{"compound": "Ga(001) [Cmce] on CaZnF4(001) [I4_1/a]", "method": "r2SCAN+rVV10", "remark": "this method failed a lab check: work of separation", "work of separation [J/m²]": 0.30}
{"compound": "Pd(111)/BN(110) (zinc blende type)", "method": "r2SCAN+rVV10", "remark": "this method failed its lab check", "work of separation [J/m²]": 1.76, "work of adhesion (at most twice the metal's surface energy) [J/m²]": 1.76, "contact angle [degrees]": 94}
{"compound": "Ni(100) [Fm-3m] on SrRuO3(010) [Pnma]", "method": "r2SCAN+rVV10", "work of separation [J/m²]": 3.42, "shortest distance across [Å]": 1.88, "contact potential [eV]": 0.26}
{"compound": "Ni3Sn4(001) [C2/m] on InSb(110) [F-43m]", "method": "r2SCAN+rVV10", "remark": "this method failed a lab check: work of separation", "work of separation [J/m²]": 1.03}
{"compound": "Ti(0001) [P6_3/mmc] on Ca3BiN(110) [Pm-3m]", "method": "r2SCAN+rVV10", "remark": "this method failed a lab check: work of separation", "work of separation [J/m²]": 1.43}
{"compound": "MgAl2O4(110) [Fd-3m] on InGaP2(112) [P-4m2] [zincblende (110)]", "method": "r2SCAN+rVV10", "work of separation [J/m²]": 1.18, "shortest distance across [Å]": 1.93, "interface dipole [eV]": -1.05}
{"compound": "V2C(110) [Pbcn] on Al2O3(01-12) [R-3c]", "method": "r2SCAN+rVV10", "remark": "this method failed a lab check: work of separation", "work of separation [J/m²]": 2.16}
{"compound": "Pt(111) [Fm-3m] on ZrSi2(021) [Cmcm]", "method": "r2SCAN+rVV10", "work of separation [J/m²]": 4.53, "shortest distance across [Å]": 2.24, "contact potential [eV]": 0.95}